Simulation summary

We ran optB88-vdW on monoclinic hafnium zirconium palladium germanide Hf3ZrPd4Ge4 (space group Pm, no. 6) and found that its unit cell volume is 207.7 Å³, its number of formula units Z is 1 and its volume per atom is 17.31 Å³.
When trigonal GeSi5C6 (space group P3m1, no. 156) is calculated with PBEsol, the unit cell volume (Z = 1) is 128.0 Å³.
We ran rev-vdW-DF2 on hexagonal GeSb4Te7 (space group P-3m1) and found that its unit cell volume is 378.7 Å³, its number of formula units Z is 1 and its volume per atom is 31.56 Å³.
We ran LDA on cubic intermetallic Mo6PtGa (space group Pm-3, no. 200) and found that its unit cell volume is 117.7 Å³ and its number of atoms in the cell is 8.
We ran r²SCAN on rhombohedral intermetallic Sr2CuAl (space group R3m, no. 160) and found that its unit cell volume (hexagonal axes, Z = 3) is 414.9 Å³.
When orthorhombic Sb2Te (space group Cmcm, no. 63) is calculated with r2SCAN+D4, the unit cell volume is 395.8 Å³ and the number of formula units Z is 4.
We ran PBEsol on tetragonal intermetallic Mg4La5Y3 (space group I4/mmm, no. 139) and found that its unit cell volume is 718.5 Å³ and its number of formula units Z is 2.
We ran PET-OMAD-S (machine-learned potential) on monoclinic CdZnSeTe (space group Cc, no. 9) and found that its unit cell volume is 445.9 Å³ and its number of formula units Z is 4.
When tetragonal intermetallic Mo2Ni6Cu (space group P4_2/mnm, no. 136) is calculated with r²SCAN, the unit cell volume is 208.4 Å³, the number of atoms in the cell is 18 and the volume per atom is 11.58 Å³.
When orthorhombic intermetallic Ti2Co2Al (space group Immm, no. 71) is calculated with HSE06, the unit cell volume (Z = 2) is 134.1 Å³ and the volume per atom is 13.41 Å³.
We ran PBEsol on tetragonal intermetallic Zr3Au (space group P4/mmm, no. 123) and found that its unit cell volume (Z = 1) is 83.16 Å³.
When La2PtO2 (space group I4/mmm) is calculated with HSE06, the unit cell volume (10 atoms) is 202.0 Å³.
When orthorhombic hafnium titanium oxide Hf2TiO6 (space group Pbcn, no. 60) is calculated with r2SCAN+rVV10, the unit cell volume (Z = 4) is 406.4 Å³.
When tetragonal intermetallic CaNi2In2 (space group I4/mmm, no. 139) is calculated with PBEsol, the unit cell volume is 192.8 Å³ and the number of atoms in the cell is 10.
We ran MS2 on zinc blende SiGe and found that its unit cell volume is 171.1 Å³, its number of formula units Z is 4 and its volume per atom is 21.39 Å³.
We ran PBEsol on orthorhombic CdSeO4 (space group Cmcm, no. 63) and found that its unit cell volume (Z = 4) is 344.2 Å³.
We ran r²SCAN on tetragonal intermetallic Ti5Mn4Co (space group P4/mmm, no. 123) and found that its unit cell volume is 134.4 Å³ and its number of atoms in the cell is 10.
When monoclinic AlInGa4P2Sb4 (space group Cm, no. 8) is calculated with PBEsol, the unit cell volume (Z = 2) is 640.5 Å³ and the volume per atom is 26.69 Å³.
When rhombohedral Pt2TeSe (space group R3m, no. 160) is calculated with optB86b-vdW, the unit cell volume (hexagonal axes) is 256.7 Å³ and the number of formula units Z is 3.
When monoclinic silver copper oxide AgCu7O4 (space group P2/m, no. 10) is calculated with PBEsol, the unit cell volume (12 atoms) is 157.6 Å³ and the volume per atom is 13.13 Å³.
When cubic vanadium manganese iron silicide VMnFeSi (space group F-43m, no. 216) is calculated with r2SCANh, the unit cell volume (Z = 4) is 171.7 Å³.
We ran SevenNet-l3i5 (machine-learned potential) on Zr2Mo2C3N (space group R-3m) and found that its unit cell volume (hexagonal axes) is 281.1 Å³, its number of formula units Z is 3 and its volume per atom is 11.71 Å³.
We ran r²SCAN on Ca(HSeO3)2·H2O (space group P-1) and found that its unit cell volume is 328.2 Å³, its number of formula units Z is 2 and its volume per atom is 11.72 Å³.
When AlBAs2 (space group P-4m2) is calculated with r²SCAN, the unit cell volume is 72.54 Å³, the number of atoms in the cell is 4 and the volume per atom is 18.13 Å³.